First-principles data

With CHGNet 0.3.0+D3(BJ) (machine-learned potential), we obtain for Cd3Hg2S5 (Imm2) (biaxially strained by +0.75% in the (001) plane) an energy relative to the unstrained cell of 0.267 meV/atom and a mean in-plane stress, positive in tension of 0.231 GPa. With HSE06, we obtain for Cl on Se's site next to Ta on W's site in 2H-WSe2 (P63/mmc) a net spin moment (charge 0) of 0 μB. With r2SCAN, we obtain for Nb2ZnAl3 (P63/mmc) a states at the Fermi level of 0.29 per eV per atom. With PBEsol, we obtain for Sc3Ti5N8 (R-3m) (uniaxially strained by +2% along [1-100]) a density of states within about 0.4 eV of the Fermi level of 0.350 states/eV per atom, an energy relative to the unstrained cell of 5.228 meV/atom and a uniaxial stress, positive in tension of 8.550 GPa. Calculations on hexagonal WSe2(0001) on monoclinic BiO2(100) with r²SCAN+rVV10 yield a work of separation of 0.25 J/m², a shortest distance across of 3.47 Å and an interface dipole of 0.01 eV. Calculations on Mg2ScIn (P4/mmm) with LDA yield a volume of 21 Å³ per atom. With r2SCAN, we obtain for Zr3Cu2Zn (Fd-3m) a permittivity at 633 nm (ε1) of -7.1 and a permittivity at 633 nm (ε2) of 24. Calculations on amorphous Ta0.7La0.3O2.2 on monolayer MoSe2 with r²SCAN with hybrid band edges (remark: a learned potential made the glass; this method failed its lab check) yield an electron barrier of 1.493 eV and a hole barrier of 2.435 eV. Calculations on ZnO2 (Pa-3) (at 300 K) with r2SCAN yield a lattice thermal conductivity of 13 W/(m K), an isotopically pure lattice thermal conductivity of 13 W/(m K), a lattice thermal conductivity in 100 nm grains of 7.5 W/(m K), a lattice thermal diffusivity of 3.9 mm²/s, an isochoric heat capacity of 3.32 MJ/(m³ K) and a heat capacity weighted anharmonic linewidth percent of frequency of 2.3. With r²SCAN+SOC, we obtain for RbSc3F10 (Pmma) a r2SCAN gap with the coupling of 6.39 eV. Calculations on ZrAuZn4 (P6/mmm) (+1.6% biaxial strain parallel to (11-20), zero out-of-plane strain) with PET-MAD-S 1.6 (machine-learned potential) yield a lowest optical phonon at the zone centre (negative if imaginary) of 66.09 cm⁻¹. With r2SCAN, we obtain for a Gd/Si(111) Schottky junction an interface energy of -1.72 J/m². With HSE06, we obtain for Hf2AgCu (P4mm) (remark: doubtful: it includes the strain energy of another functional's geometry) a formation energy of -0.1 eV per atom. Calculations on holes in ZrOTe (P4/nmm) with HSE06+SOC yield a Seebeck coefficient at 900 K (doping 1e+18 per cm³) of 588 μV/K, a Seebeck coefficient at 900 K (doping 1e+19 per cm³) of 457 μV/K, a Seebeck coefficient at 900 K (doping 1e+20 per cm³) of 276 μV/K and a Seebeck coefficient at 900 K (doping 1e+21 per cm³) of 130 μV/K. Calculations on Dy2PCl2 (P-3m1) with r2SCAN yield a formation energy of -2.3 eV per atom. Calculations on Cd3ZnTe4 (I-42m) with r²SCAN+SOC yield a undoped conductivity over relaxation time (a, 600 K) of 9.8e-05 ×10¹⁸ per Ω m s, a undoped conductivity over relaxation time (a, 900 K) of 0.0058 ×10¹⁸ per Ω m s, a undoped conductivity over relaxation time (c, 600 K) of 9.7e-05 ×10¹⁸ per Ω m s and a undoped conductivity over relaxation time (c, 900 K) of 0.0057 ×10¹⁸ per Ω m s.